Computed values

formula; space group; system; functional; remark; result
monoclinic Cd2Mg2Te3Se; C2; electron transport; HSE06 with spin–orbit coupling; -; "Seebeck coefficient at room temperature and a carrier concentration of 1e+18 cm⁻³ -262 μV/K; Seebeck coefficient at room temperature and a carrier concentration of 1e+19 cm⁻³ -100 μV/K; Seebeck coefficient at room temperature and a carrier concentration of 1e+20 cm⁻³ -26 μV/K"
Ba2ZnO3; C2/c; holes; r2SCAN with spin–orbit coupling; The holes are so heavy that they may hop rather than move in bands, which the calculation assumes; "Seebeck coefficient at room temperature and a carrier concentration of 1e+18 cm⁻³ 771 μV/K; Seebeck coefficient at room temperature and a carrier concentration of 1e+19 cm⁻³ 573 μV/K; Seebeck coefficient at room temperature and a carrier concentration of 1e+20 cm⁻³ 375 μV/K; Seebeck coefficient at room temperature and a carrier concentration of 1e+21 cm⁻³ 180 μV/K"
BaTa2N4; Cc; electrons; HSE06 with spin–orbit coupling; -; "Seebeck coefficient at room temperature and a carrier concentration of 1e+18 cm⁻³ -631 μV/K; Seebeck coefficient at room temperature and a carrier concentration of 1e+19 cm⁻³ -434 μV/K; Seebeck coefficient at room temperature and a carrier concentration of 1e+20 cm⁻³ -248 μV/K; Seebeck coefficient at room temperature and a carrier concentration of 1e+21 cm⁻³ -103 μV/K"
monoclinic ZrPdSr2O6; P21/c; electron transport; HSE06 with spin–orbit coupling; -; "Seebeck coefficient at room temperature and a carrier concentration of 1e+18 cm⁻³ -635 μV/K; Seebeck coefficient at room temperature and a carrier concentration of 1e+19 cm⁻³ -437 μV/K; Seebeck coefficient at room temperature and a carrier concentration of 1e+20 cm⁻³ -240 μV/K; Seebeck coefficient at room temperature and a carrier concentration of 1e+21 cm⁻³ -61 μV/K"
trigonal P; P-3m1; holes; HSE06 with spin–orbit coupling; -; "Seebeck coefficient at room temperature and a carrier concentration of 1e+18 cm⁻³ 556 μV/K; Seebeck coefficient at room temperature and a carrier concentration of 1e+19 cm⁻³ 358 μV/K; Seebeck coefficient at room temperature and a carrier concentration of 1e+20 cm⁻³ 163 μV/K; Seebeck coefficient at room temperature and a carrier concentration of 1e+21 cm⁻³ 30 μV/K"
monoclinic BeCaB2O5; P21/c; electron transport; r2SCAN with spin–orbit coupling; -; "Seebeck coefficient at room temperature and a carrier concentration of 1e+18 cm⁻³ -477 μV/K; Seebeck coefficient at room temperature and a carrier concentration of 1e+19 cm⁻³ -282 μV/K; Seebeck coefficient at room temperature and a carrier concentration of 1e+20 cm⁻³ -116 μV/K; Seebeck coefficient at room temperature and a carrier concentration of 1e+21 cm⁻³ -43 μV/K"
SrV2F12; P-4m2; holes; HSE06 with spin–orbit coupling; The holes are so heavy that they may hop rather than move in bands, which the calculation assumes; "Seebeck coefficient at room temperature and a carrier concentration of 1e+18 cm⁻³ 789 μV/K; Seebeck coefficient at room temperature and a carrier concentration of 1e+19 cm⁻³ 591 μV/K; Seebeck coefficient at room temperature and a carrier concentration of 1e+20 cm⁻³ 393 μV/K; Seebeck coefficient at room temperature and a carrier concentration of 1e+21 cm⁻³ 200 μV/K"
hexagonal Ca3Sr3As4P2; P-62m; electron transport; r2SCAN with spin–orbit coupling; The undoped crystal's own electrons and holes change the coefficient by 10 μV/K or more up to 10¹⁸ per cm³ at 600 K and up to 10¹⁹ at 900 K, and the second set's often at heavier doping and lower temperature too. Those values hang on the gap, and on giving electrons and holes the same relaxation time. r2SCAN usually makes a gap too narrow. HSE06 gives these bands a gap of 0.65 eV; "Seebeck coefficient at room temperature and a carrier concentration of 1e+18 cm⁻³ -432 μV/K; Seebeck coefficient at room temperature and a carrier concentration of 1e+19 cm⁻³ -242 μV/K; Seebeck coefficient at room temperature and a carrier concentration of 1e+20 cm⁻³ -97 μV/K; Seebeck coefficient at room temperature and a carrier concentration of 1e+21 cm⁻³ -48 μV/K"